According to HSE06@PBE, BaSnZr2O6 in I-42m has a calculated smallest direct gap of 4.128 eV.
According to PBEsol+DMFT at 600 K, KBa2CuO2Cl3 in P4/mmm (double counting: following, kelvin: 600) has a percentage of magnetic-ion-derived states at the poorer edge of the DMFT gap Eg, reported as 0 if Eg is zero or set by a wide band of 81 %.
At the DFT (PBE) level, ZrNi2Ge2 in I4/mmm shows a density of 7.83 g/cm³, a formation energy ΔEcp relative to the most competing phases of 58 meV per atom, an energy of cohesion of 5.19 eV per atom and a density of states at the Fermi level of 0.59 per eV per atom.
According to DFT (r2SCAN), HfMn3Rh3Pd in R3m has a net spin moment of 1.8 Bohr magnetons per atom.
According to PBE+D3(BJ), the (010) surface of Zn3SSeTe in Cm (4.1 Å film) has a calculated smallest direct gap of 2.532 eV.
According to r2SCANh, RbTaOCl4 in P4 has a calculated Eg (direct) of 4.41 eV, a calculated Eg^SOC of 4.13 eV and a density of 3.72 g/cm³.
At the hybrid DFT (HSE06) level, K4Ag2Te3 in Cmcm shows a calculated band gap of 2.7 eV.
According to PBE+D3(BJ), a sheet of VSeTe in P-3m1 (4 layers) has a cleavage energy Ecl of 0.6 J/m2.